Computed values

Within r²SCAN+rVV10, HfCrTe<sub>4</sub> (space group #10) is found to have a geometric thickness of one layer (without vdW radii) of 3.55 Å, an interlayer distance in the bulk crystal of 6.56 Å and a shortest interlayer contact distance d<sub>min</sub> of 3.89 Å.

Within r²SCAN+rVV10, ruthenium diselenide (space group #11) is found to have a geometric thickness of one layer (without vdW radii) of 3.31 Å, an interlayer distance in the bulk crystal of 5.85 Å and a shortest interlayer contact distance d<sub>min</sub> of 3.35 Å.